DFT results

compound	space group	functional	third-law entropy at 298.15 K [J/(mol K)]	experiment
ScAgSe2	P-3m1	PET-OMAD-S (machine-learned potential)	162.16	-
GaAl2Sb3	P3m1, #156	PET-OMAD-S (machine-learned potential)	211.02	-
MoP	P-6m2	r2SCAN meta-GGA	41.28	-
TiZrB4	P6/mmm, #191	DFT (PBEsol)	62.76	-
PbAg2Se2	P-3m1, #164	PET-OMAD-S (machine-learned potential)	253.85	-
Hf2N2S	P-3m1	DFT (PBEsol)	109.30	-
NiAs-type BaO	P63/mmc	PET-OMAD-S (machine-learned potential)	68.46	BaO (phase not stated): standard entropy 16.8 cal/(mol K) (298 K, nonstoichiometric phase)
WSi	P4/nmm, #129	DFT (PBEsol)	49.36	-
HfSeH2	R3m, #160	r2SCAN meta-GGA	69.40	-
SrAgP	P-6m2, #187	DFT (PBEsol)	113.31	-
SrMg2Bi2	P-3m1, #164	PET-OMAD-S (machine-learned potential)	212.25	-
delta-tungsten mononitride (WN)	-	PET-OMAD-S (machine-learned potential)	46.52	-